{"compound": "Ba3HfS5", "space_group": "I4/mcm", "method": "r2SCAN+rVV10 shifted to the HSE06 gap", "long-wavelength limit of the optical refractive index n_∞": 2.29, "ε_∞": 5.25, "refractive index at 589 nm": 2.43, "long-wavelength birefringence": 0.023, "birefringence at 589 nm": 0.030, "lowest photon energy with direct absorption coefficient α_dir ≥ 1 μm⁻¹ [eV]": 3.06}
{"compound": "W3MoSe2S6", "space_group": "P3m1, no. 156", "method": "r2SCAN+rVV10 shifted to the HSE06 gap", "long-wavelength limit of the optical refractive index n_∞": 3.42, "ε_∞": 11.7, "refractive index at 589 nm": 4.30, "long-wavelength birefringence": 0.734, "birefringence at 589 nm": 1.611, "lowest photon energy with direct absorption coefficient α_dir ≥ 1 μm⁻¹ [eV]": 1.97}
{"compound": "CrON", "space_group": "C2/m, no. 12", "method": "r2SCAN shifted to the HSE06 gap", "long-wavelength limit of the optical refractive index n_∞": 3.70, "ε_∞": 13.7, "refractive index at 589 nm": 4.16, "long-wavelength birefringence": 0.592}
{"compound": "Sn4SiSe6", "space_group": "Cc, no. 9", "method": "r2SCAN+rVV10 shifted to the HSE06 gap", "long-wavelength limit of the optical refractive index n_∞": 3.26, "ε_∞": 10.6, "refractive index at 589 nm": 3.77, "long-wavelength birefringence": 0.632, "birefringence at 589 nm": 0.531, "lowest photon energy with direct absorption coefficient α_dir ≥ 1 μm⁻¹ [eV]": 1.61}
{"compound": "TlGdBeF6", "space_group": "P21/m", "method": "r2SCAN shifted to the HSE06 gap", "long-wavelength limit of the optical refractive index n_∞": 1.61, "ε_∞": 2.60, "refractive index at 589 nm": 1.63, "long-wavelength birefringence": 0.014, "birefringence at 589 nm": 0.015, "Abbe no.": 59}
{"compound": "Zr2Pd2AlBi", "space_group": "I-42d, no. 122", "method": "r2SCAN shifted to the HSE06 gap + SOC", "long-wavelength limit of the optical refractive index n_∞": 4.49, "ε_∞": 20.1, "refractive index at 589 nm": 5.25, "long-wavelength birefringence": 0.033, "birefringence at 589 nm": 0.331, "lowest photon energy with direct absorption coefficient α_dir ≥ 1 μm⁻¹ [eV]": 0.92}
{"compound": "SiICl2", "space_group": "C2/m", "method": "r2SCAN+rVV10 shifted to the HSE06 gap", "long-wavelength limit of the optical refractive index n_∞": 1.81, "ε_∞": 3.26, "refractive index at 589 nm": 1.85, "long-wavelength birefringence": 0.206, "birefringence at 589 nm": 0.235, "Abbe no.": 27}
{"compound": "Sr2CoF6", "space_group": "P21/c", "method": "r2SCAN+U shifted to the HSE06 gap", "long-wavelength limit of the optical refractive index n_∞": 1.49, "ε_∞": 2.21, "refractive index at 589 nm": 1.50, "long-wavelength birefringence": 0.022, "birefringence at 589 nm": 0.023, "Abbe no.": 90}
{"compound": "ordered PbTe0.75S0.25", "space_group": "P4/mmm, no. 123", "method": "r2SCAN+rVV10 shifted to the HSE06 gap", "long-wavelength limit of the optical refractive index n_∞": 4.52, "ε_∞": 20.4, "refractive index at 589 nm": 6.91, "long-wavelength birefringence": 0.046, "birefringence at 589 nm": 0.016, "lowest photon energy with direct absorption coefficient α_dir ≥ 1 μm⁻¹ [eV]": 1.09}
{"compound": "C26H22CuN8O12", "space_group": "P-1, no. 2", "method": "r2SCAN+rVV10 shifted to the HSE06 gap", "long-wavelength limit of the optical refractive index n_∞": 1.69, "ε_∞": 2.86, "refractive index at 589 nm": 1.72, "long-wavelength birefringence": 0.224, "birefringence at 589 nm": 0.240, "Abbe no.": 37}
{"compound": "LiAlCr4Te8", "space_group": "F-43m, no. 216", "method": "r2SCAN+rVV10 shifted to the HSE06 gap", "long-wavelength limit of the optical refractive index n_∞": 3.37, "ε_∞": 11.4, "refractive index at 589 nm": 3.78, "lowest photon energy with direct absorption coefficient α_dir ≥ 1 μm⁻¹ [eV]": 1.22, "theoretical absorption edge offset above E_g [eV]": 0.70, "lowest photon energy with direct absorption coefficient α_dir ≥ 10 μm⁻¹ [eV]": 1.55}
{"compound": "Fr2TlInF6", "space_group": "Fm-3m, no. 225", "method": "r2SCAN shifted to the HSE06 gap", "long-wavelength limit of the optical refractive index n_∞": 1.65, "ε_∞": 2.71, "refractive index at 589 nm": 1.67, "Abbe no.": 42, "lowest photon energy with direct absorption coefficient α_dir ≥ 1 μm⁻¹ [eV]": 5.93, "theoretical absorption edge offset above E_g [eV]": 0.51}
{"compound": "Ba3Sb2P", "space_group": "P-62m", "method": "r2SCAN+rVV10 shifted to the HSE06 gap", "long-wavelength limit of the optical refractive index n_∞": 2.91, "ε_∞": 8.44, "refractive index at 589 nm": 3.63, "long-wavelength birefringence": 0.745, "birefringence at 589 nm": 1.936, "lowest photon energy with direct absorption coefficient α_dir ≥ 1 μm⁻¹ [eV]": 1.55}
{"compound": "Ag2PuO4", "space_group": "P2/m", "method": "r2SCAN shifted to the HSE06 gap", "long-wavelength limit of the optical refractive index n_∞": 2.14, "ε_∞": 4.60, "refractive index at 589 nm": 2.75, "long-wavelength birefringence": 0.222, "birefringence at 589 nm": 1.363, "lowest photon energy with direct absorption coefficient α_dir ≥ 1 μm⁻¹ [eV]": 1.85}
{"compound": "AuInS2", "space_group": "I-42m, no. 121", "method": "r2SCAN+rVV10 shifted to the HSE06 gap", "long-wavelength limit of the optical refractive index n_∞": 2.49, "ε_∞": 6.18, "refractive index at 589 nm": 2.64, "long-wavelength birefringence": 0.025, "birefringence at 589 nm": 0.007, "Abbe no.": 13}
{"compound": "Ca2PuO6", "space_group": "Pnnm, no. 58", "method": "r2SCAN shifted to the HSE06 gap", "long-wavelength limit of the optical refractive index n_∞": 2.03, "ε_∞": 4.14, "refractive index at 589 nm": 2.16, "long-wavelength birefringence": 0.128, "birefringence at 589 nm": 0.134, "lowest photon energy with direct absorption coefficient α_dir ≥ 1 μm⁻¹ [eV]": 2.54}
{"compound": "C12H20N2O2", "space_group": "C2/c, no. 15", "method": "r2SCAN+rVV10 shifted to the HSE06 gap", "long-wavelength limit of the optical refractive index n_∞": 1.61, "ε_∞": 2.60, "refractive index at 589 nm": 1.63, "long-wavelength birefringence": 0.075, "birefringence at 589 nm": 0.082, "Abbe no.": 59}
{"compound": "Na2MgMoO4", "space_group": "P2/m, no. 10", "method": "r2SCAN+U shifted to the HSE06 gap", "long-wavelength limit of the optical refractive index n_∞": 2.00, "ε_∞": 3.98, "refractive index at 589 nm": 1.93, "long-wavelength birefringence": 0.238, "birefringence at 589 nm": 0.236, "lowest photon energy with direct absorption coefficient α_dir ≥ 1 μm⁻¹ [eV]": 1.72}
{"compound": "Cs2LaPuS4", "space_group": "P2/m, no. 10", "method": "r2SCAN+rVV10 shifted to the HSE06 gap", "long-wavelength limit of the optical refractive index n_∞": 2.14, "ε_∞": 4.58, "refractive index at 589 nm": 2.27, "long-wavelength birefringence": 0.134, "birefringence at 589 nm": 0.213, "lowest photon energy with direct absorption coefficient α_dir ≥ 1 μm⁻¹ [eV]": 2.43}
{"compound": "C10H22Cl4Cu2N2", "space_group": "P21/c, no. 14", "method": "r2SCAN+rVV10 shifted to the HSE06 gap", "long-wavelength limit of the optical refractive index n_∞": 1.68, "ε_∞": 2.84, "refractive index at 589 nm": 1.71, "long-wavelength birefringence": 0.037, "birefringence at 589 nm": 0.040, "Abbe no.": 47}
{"compound": "CsRbAuP", "space_group": "P21/m, no. 11", "method": "r2SCAN+rVV10 shifted to the HSE06 gap", "long-wavelength limit of the optical refractive index n_∞": 2.58, "ε_∞": 6.65, "refractive index at 589 nm": 3.17, "long-wavelength birefringence": 0.470, "birefringence at 589 nm": 1.132, "lowest photon energy with direct absorption coefficient α_dir ≥ 1 μm⁻¹ [eV]": 1.54}
{"compound": "CuCdCl4·4H2O", "space_group": "P-1, no. 2", "method": "r2SCAN+rVV10 shifted to the HSE06 gap", "long-wavelength limit of the optical refractive index n_∞": 1.69, "ε_∞": 2.87, "refractive index at 589 nm": 1.72, "long-wavelength birefringence": 0.124, "birefringence at 589 nm": 0.142, "Abbe no.": 38}
{"compound": "C26H16N2S2", "space_group": "P-1", "method": "r2SCAN+rVV10 shifted to the HSE06 gap", "long-wavelength limit of the optical refractive index n_∞": 2.21, "ε_∞": 4.90, "refractive index at 589 nm": 3.14, "long-wavelength birefringence": 1.193, "birefringence at 589 nm": 3.023, "lowest photon energy with direct absorption coefficient α_dir ≥ 1 μm⁻¹ [eV]": 2.19}
{"compound": "SrGeO3", "space_group": "R-3, no. 148", "method": "r2SCAN shifted to the HSE06 gap", "long-wavelength limit of the optical refractive index n_∞": 1.85, "ε_∞": 3.41, "refractive index at 589 nm": 1.87, "long-wavelength birefringence": 0.021, "birefringence at 589 nm": 0.023, "Abbe no.": 50}